First-principles data

Q: What does PBEsol give for monoclinic As4Nb3Ta [C2]?
A: The transverse speed of sound in a polycrystal is 3.272 km/s and the elastic Debye temperature is 420.6 K.

Task: estimate the SevenNet-l3i5+D3(BJ) (machine-learned potential) result for monoclinic Ga2NbO8Ta [Cm].
Answer: transverse speed of sound in a polycrystal 3.132 km/s and elastic Debye temperature 448.5 K

Q: What does PBEsol give for Pb2ZrTiO6 [Cm]?
A: The transverse speed of sound in a polycrystal is 2.121 km/s and the elastic Debye temperature is 298.0 K.

Task: estimate the PBEsol result for orthorhombic AsCrZr [Pnma] (keeping the ZrCrP lattice).
Answer: transverse speed of sound in a polycrystal 3.450 km/s and elastic Debye temperature 472.0 K